Computed values

- Bi₂HgO₆ in #136: PBE unit-cell volume 269.1 Å³, number of formula units Z 2
- Ag2CdSiS4 in Pmn21: r2SCAN+rVV10 unit-cell volume 350.1 Å³, number of formula units Z 2
- BaSrCaFeS6 in F-43m: mBEEF unit-cell volume 962.1 Å³, number of formula units Z 4
- Cu₂LiB₃S₆ in #122: r2SCAN+rVV10 unit-cell volume 676.3 Å³, number of formula units Z 4
- AgPd₈Fe₂ in #12: PBEsol unit-cell volume (22 atoms) 315.6 Å³
- W₁₅LuO₄₈ in #1: r2SCAN+U unit-cell volume 886.4 Å³, number of atoms in the cell 64
- Si₁₁As₆H₆F₄ in #143: r2SCAN unit-cell volume (27 atoms) 524.1 Å³, volume per atom 19.41 Å³
- AgIr₂Ca₂ in #71: r2SCAN+SOC unit-cell volume 213.6 Å³, number of atoms in the cell 10
- RuRh3 in P63/mmc: PET-OMat-S (machine-learned potential) unit-cell volume (Z = 2) 112.0 Å³, volume per atom 14.00 Å³
- Zn3GaN in Pm-3m: PBEsol unit-cell volume 70.11 Å³, number of atoms in the cell 5
- alpha-AgVO3 in C2/c: r2SCAN+rVV10 unit-cell volume 542.4 Å³, number of atoms in the cell 40
- InIr₂Y₂ in #71: PET-OMat-S (machine-learned potential) unit-cell volume 217.3 Å³, number of formula units Z 2
- Sn₃Cu₂ in #167: PBEsol unit-cell volume (hexagonal axes) 619.0 Å³, number of atoms in the cell 30, volume per atom 20.63 Å³
- Au2AlGaSSe3 in P3m1: PBE+D3(BJ) unit-cell volume 182.8 Å³, number of formula units Z 1
- Na₄OBrI in #107: HSE06 unit-cell volume 328.0 Å³, number of atoms in the cell 14
- TaNb2Bi in I4/mmm: r2SCAN unit-cell volume (Z = 4) 355.0 Å³